Computed values

La-Cu-Al compound La3Cu2Al4 (C2/m, no. 12) | r²SCAN | unscreened plasma energy of free electrons: 2.96 eV | least unscreened plasma energy over polarisations: 2.60 eV | lowest plasmon: 12.48 eV | plasmonic quality −ε1/ε2 at 633 nm: 0.19 | sunlight absorbed by an opaque piece: 41 % | daylight through a 10 nm film: 24 %
Ca(AsF6)2 (I-42d, no. 122) | HSE06 | electronic permittivity: 1.79 | refractive index: 1.34 | birefringence: 0.017 | reflectance below the gap: 0.021 | electronic polarisability: 11.7 Å³ per formula unit